Computed values

NaZrS2 (space group R-3m) by r2SCAN => daylight through a 10 nm film 91 %, width of hyperbolic range 1.19 eV, mean interband ε2 from 800 to 2500 nm 0.22